Calculated properties

r2SCAN+rVV10 run on PtNiP₄ (space group P2₁/c) finished: cell volume (Z = 2) = 174.1 Å³
r²SCAN run on Al₁₄Th₆Y₂KTe₂ (space group R3̄m) finished: cell volume (hexagonal axes) = 1894 Å³, number of formula units Z = 3, volume per atom = 25.25 Å³
r²SCAN run on ZnCuRhY₃In₃ (space group P6̄2c) finished: cell volume (18 atoms) = 384.6 Å³
r2SCAN+D4 run on NbTe₄I (space group P1̄) finished: cell volume (12 atoms) = 411.6 Å³, volume per atom = 34.30 Å³
vdW-DF-cx run on In₅N₂As₂Sb (space group R3m) finished: cell volume (hexagonal axes, 30 atoms) = 734.4 Å³
r²SCAN run on GaNi₂Zr₂Sb (space group I4̄2d) finished: cell volume = 432.2 Å³, number of atoms in the cell = 24, volume per atom = 18.01 Å³
r²SCAN run on Pt₅Ru (space group P4/mmm) finished: cell volume = 89.88 Å³, number of formula units Z = 1
GGA-PBEsol run on Be₂KBO₃H₂ (space group R32) finished: cell volume (hexagonal axes) = 300.9 Å³, number of formula units Z = 3